HfVSb in I4/mmm by PBEsol => unit cell volume 224.7 Å³, number of atoms in the cell 12, volume per atom 18.72 Å³
GeSi7 in P-43m by r2SCAN => unit-cell volume 163.3 Å³, number of formula units Z 1